First-principles data

rubidium molybdenum chloride (Rb2MoCl6) (space group Fm-3m) / HSEsol / total spin moment: 2.00 μB/formula unit
mercury(I) oxide (Hg2O) (space group P3112) / r2SCAN+rVV10 / net magnetic moment: 0.00 μB per formula unit
intermetallic Fe2Co (space group P-3m1) / DFT (r2SCAN) / magnetic moment: 7.3 μB per formula unit
intermetallic K2CdSn (space group Cmcm) / DFT (r2SCAN) / total magnetic moment: 0.00 μB/formula unit